Ga7PAs5Sb (space group R3m) by PET-OMat-S (machine-learned potential) -> unit cell volume (hexagonal axes) 1018 Å³, number of formula units Z 3, volume per atom 24.24 Å³
LaRh2AsP (space group I4mm) by rev-vdW-DF2 -> unit cell volume (Z = 2) 184.6 Å³
spinel LiTi2O4 (space group Fd-3m) by vdW-DF2 -> unit cell volume 626.6 Å³, number of atoms in the cell 56
Pb2TiSnO6 (space group #225) by BLYP -> unit cell volume (Z = 4) 553.1 Å³
Pb2CrF7 (space group #14) by r2SCAN+U -> unit cell volume 572.0 Å³, number of formula units Z 4
niobium metal (space group #223) by GGA-PBEsol -> unit cell volume 143.3 Å³, number of atoms in the cell 8
Cu3Au-type MnPt3 by GGA-PBE -> unit cell volume (4 atoms) 60.74 Å³
TiTa2NbGe4 (space group I-4m2) by r²SCAN -> unit cell volume (Z = 2) 284.2 Å³
Mg2CON2 (space group #15) by r2SCAN+rVV10 -> unit cell volume 272.2 Å³, number of formula units Z 4
Mg2Cd3S5 (space group Imm2) by HSE -> unit cell volume 486.4 Å³, number of formula units Z 2
BaSrSn2N4 (space group I-4) by vdW-DF-cx -> unit cell volume 285.7 Å³, number of formula units Z 2, volume per atom 17.86 Å³
HgPt4S5 (space group C2/c) by r2SCAN+rVV10 -> unit cell volume (120 atoms) 2296 Å³
CsCuF5 (space group #71) by GGA-PBEsol -> unit cell volume 227.2 Å³, number of atoms in the cell 14
uranium tetraboride (space group #127) by r2SCAN+rVV10 -> unit cell volume 200.6 Å³, number of atoms in the cell 20
BaSrH3Br (space group #12) by PET-OMat-S (machine-learned potential) -> unit cell volume (24 atoms) 488.6 Å³, volume per atom 20.36 Å³
Ba3HfTiO7 (space group #107) by MACE-MPA-0 (machine-learned potential) -> unit cell volume (Z = 2) 371.2 Å³